First-principles data

| Crystal | Symmetry | Theory | Result |
|---|---|---|---|
| La-Co-Ni-Ru compound La8CoNi2Ru | P2/m | r2SCAN meta-GGA | unscreened free-carrier plasma energy ħω_p 2.43 eV; minimum unscreened ħω_p over polarizations 2.08 eV; lowest plasmon energy 9.83 eV; total solar absorptance of an opaque surface 43 %; VLT (10 nm film) 24 %; hyperbolic spectral bandwidth Δ(ħω) 0.00 eV |
| Mg-Au-Zn compound MgAu8Zn2 | C2/m | r2SCAN meta-GGA | unscreened free-carrier plasma energy ħω_p 6.63 eV; minimum unscreened ħω_p over polarizations 6.21 eV; negative of the ratio of the real to the imaginary part of the permittivity at 633 nm 1.6; total solar absorptance of an opaque surface 22 %; VLT (10 nm film) 35 %; hyperbolic spectral bandwidth Δ(ħω) 0.00 eV |
| rhodium gallium antimonide (Rh4GaSb) | Cmcm | r2SCAN meta-GGA | unscreened free-carrier plasma energy ħω_p 3.21 eV; minimum unscreened ħω_p over polarizations 2.11 eV; lowest plasmon energy 20.46 eV; negative of the ratio of the real to the imaginary part of the permittivity at 633 nm 0.08; total solar absorptance of an opaque surface 38 %; VLT (10 nm film) 16 % |
| strontium platinum zinc germanide (Sr2Pt4Zn3Ge) | P-4m2 | r2SCAN meta-GGA | unscreened free-carrier plasma energy ħω_p 4.43 eV; minimum unscreened ħω_p over polarizations 2.73 eV; lowest plasmon energy 11.72 eV; negative of the ratio of the real to the imaginary part of the permittivity at 633 nm 0.48; total solar absorptance of an opaque surface 36 %; VLT (10 nm film) 30 % |
| Sc-Pd-Zn compound Sc6PdZn5 | Cmmm | r2SCAN meta-GGA | unscreened free-carrier plasma energy ħω_p 3.69 eV; minimum unscreened ħω_p over polarizations 3.15 eV; lowest plasmon energy 13.07 eV; negative of the ratio of the real to the imaginary part of the permittivity at 633 nm 0.01; total solar absorptance of an opaque surface 46 %; VLT (10 nm film) 34 % |
| Ho6Zn23 | Fm-3m | r2SCAN meta-GGA | unscreened free-carrier plasma energy ħω_p 3.33 eV; lowest plasmon energy 12.94 eV; negative of the ratio of the real to the imaginary part of the permittivity at 633 nm 0.17; total solar absorptance of an opaque surface 37 %; VLT (10 nm film) 18 %; mean imaginary dielectric constant ε₂ due to interband transitions at wavelengths of 800 to 2500 nm 45 |
| Zr-Rh-Zn-Al compound ZrRh4Zn2Al | P4/mmm | r2SCAN meta-GGA | unscreened free-carrier plasma energy ħω_p 4.04 eV; minimum unscreened ħω_p over polarizations 3.94 eV; lowest plasmon energy 16.95 eV; total solar absorptance of an opaque surface 47 %; VLT (10 nm film) 21 %; hyperbolic spectral bandwidth Δ(ħω) 0.00 eV |
| PdEuTeO6 | P312 | r2SCAN meta-GGA | unscreened free-carrier plasma energy ħω_p 0.59 eV; lowest plasmon energy 0.46 eV; width of the transparent window on the high-energy side of the plasmon 0.02 eV; total solar absorptance of an opaque surface 83 %; VLT (10 nm film) 87 %; mean imaginary dielectric constant ε₂ due to interband transitions at wavelengths of 800 to 2500 nm 2.0 |
| Ir3GaAl2 | P4/mmm | r2SCAN meta-GGA | unscreened free-carrier plasma energy ħω_p 4.37 eV; total solar absorptance of an opaque surface 49 %; VLT (10 nm film) 32 %; mean imaginary dielectric constant ε₂ due to interband transitions at wavelengths of 800 to 2500 nm 25 |
| Zr4PdAg | P4/mmm | r2SCAN meta-GGA | unscreened free-carrier plasma energy ħω_p 3.76 eV; minimum unscreened ħω_p over polarizations 3.14 eV; lowest plasmon energy 12.86 eV; negative of the ratio of the real to the imaginary part of the permittivity at 633 nm 0.09; total solar absorptance of an opaque surface 39 %; VLT (10 nm film) 18 % |
| scandium rhodium palladium boride (Sc2Rh4Pd2B) | I4/mmm | r2SCAN meta-GGA | unscreened free-carrier plasma energy ħω_p 4.29 eV; minimum unscreened ħω_p over polarizations 3.85 eV; lowest plasmon energy 9.82 eV; total solar absorptance of an opaque surface 43 %; VLT (10 nm film) 15 %; hyperbolic spectral bandwidth Δ(ħω) 0.00 eV |
| Sc-Ni-Ga compound Sc6Ni16Ga7 | Fm-3m | r2SCAN meta-GGA | unscreened free-carrier plasma energy ħω_p 3.09 eV; lowest plasmon energy 14.44 eV; negative of the ratio of the real to the imaginary part of the permittivity at 633 nm 0.41; total solar absorptance of an opaque surface 37 %; VLT (10 nm film) 29 %; mean imaginary dielectric constant ε₂ due to interband transitions at wavelengths of 800 to 2500 nm 38 |
| Fe-Co-Al compound Fe2CoAl | Pmmm | r2SCAN meta-GGA | unscreened free-carrier plasma energy ħω_p 5.34 eV; minimum unscreened ħω_p over polarizations 5.23 eV; lowest plasmon energy 17.30 eV; negative of the ratio of the real to the imaginary part of the permittivity at 633 nm 0.18; total solar absorptance of an opaque surface 40 %; VLT (10 nm film) 27 % |
| thorium iron silicide (ThFe2Si2) | I4/mmm | r2SCAN meta-GGA | unscreened free-carrier plasma energy ħω_p 2.57 eV; lowest plasmon energy 16.47 eV; total solar absorptance of an opaque surface 47 %; VLT (10 nm film) 28 %; mean imaginary dielectric constant ε₂ due to interband transitions at wavelengths of 800 to 2500 nm 33 |
| yttrium aluminum telluride (Y5AlTe4) | I4/m | r²SCAN+rVV10 | unscreened free-carrier plasma energy ħω_p 3.45 eV; minimum unscreened ħω_p over polarizations 3.25 eV; lowest plasmon energy 15.61 eV; total solar absorptance of an opaque surface 59 %; VLT (10 nm film) 46 %; hyperbolic spectral bandwidth Δ(ħω) 0.00 eV |
| Ni2Mn4GeSi | P-4m2 | r2SCAN meta-GGA | unscreened free-carrier plasma energy ħω_p 2.90 eV; minimum unscreened ħω_p over polarizations 2.75 eV; lowest plasmon energy 17.89 eV; total solar absorptance of an opaque surface 46 %; VLT (10 nm film) 23 %; hyperbolic spectral bandwidth Δ(ħω) 0.00 eV |